Hf6VBi2 (space group P-62m); DFT (r2SCAN); mean Hf Bader volume: 19.1 Å3; mean V Bader volume: 20.1 Å3; mean Bi Bader volume: 32.0 Å3
CuZnGaF6 (space group P-31c); DFT (r2SCAN); mean Cu Bader volume: 12.9 Å3; mean Zn Bader volume: 8.8 Å3; mean Ga Bader volume: 6.5 Å3; mean F Bader volume: 13.2 Å3